Simulation summary

According to r²SCAN+D3(BJ), Ti3Se4Te2 in P3m1 has a theoretical electronic band gap of 0.00 eV.
According to r²SCAN, triclinic Zr2Mo3WO16 in No. 1 (+1% (001) biaxial strain) has a lattice parameter a of 7.061 angstrom, a b-axis lattice constant of 7.067 angstrom, a unit cell dimension c of 7.494 angstrom, a mass density of 5.191 g/cm3, a mean nearest-neighbour (NN) spacing of 1.835 angstrom and a d_min(W–first shell) of 1.716 angstrom.
At the PET-OMAD-S (machine-learned potential) level, In4AlN5 in I-4m2 shows a volume of 14.4 Å³/atom.
According to r²SCAN+rVV10, orthorhombic Y10NiSb5 in No. 26 has an yttrium 4d density of states at the Fermi energy per eV per yttrium atom of 0.73, a nickel 3d density of states at the Fermi energy per eV per nickel atom of 0.34, an antimony 5s density of states at the Fermi energy per eV per antimony atom of 0.008 and an antimony 5p density of states at the Fermi energy per eV per antimony atom of 0.072.
At the r²SCAN level, Ti3Pt4Sb4 in I-42m shows a r.m.s. amplitude of thermal vibration of Ti along the c-axis at T = 298 K of 0.069 angstrom, a root mean square atomic displacement (Ti, ⊥ c, 298 K) of 0.069 angstrom, a r.m.s. amplitude of thermal vibration of Pt along the c-axis at T = 298 K of 0.070 angstrom, a root mean square atomic displacement (Pt, ⊥ c, 298 K) of 0.070 angstrom, a r.m.s. amplitude of thermal vibration of Sb along the c-axis at T = 298 K of 0.071 angstrom and a root mean square atomic displacement (Sb, ⊥ c, 298 K) of 0.072 angstrom.
At the HSE level, BaZrPd2Sb2 in P-3m1 shows a theoretical electronic band gap of 0.00 eV.
At the r²SCAN+rVV10 level, orthorhombic K5NaO2Br2 in No. 38 shows a CBM effective mass of 0.40 m0.
According to MACE-MPA-0 (machine-learned potential), PdCuPO in P4/nmm has a minimum optical phonon frequency ω_min at the Γ point (imaginary modes negative) of 58.77 1/cm.
According to r²SCAN+rVV10, orthorhombic TaMoTe4 in No. 31 has a vertical distance between the top and bottom atoms of a layer of 4.25 angstrom, a basal spacing of the crystal of 6.78 angstrom and a shortest interlayer contact of 3.75 angstrom.
At the r²SCAN with HSE06 band edges level, a crystalline HfAlC2/a-Al2O3 gate stack, interfacial oxygen 2 nm⁻² (remark: a learned potential made the glass; doubtful) shows a hole Schottky barrier of 4.981 eV.
According to r²SCAN+rVV10 shifted to the HSE06 gap, tetragonal Ca2Ti2O5Br2 in No. 139 has a n⊥c (λ = 589 nm) of 2.10 and a refractive index nc at 589 nm of 2.05.
According to r²SCAN, hexagonal Ni3In2Sb in No. 191 has a ρ0λ along c of 7.700 10⁻¹⁶ Ω m².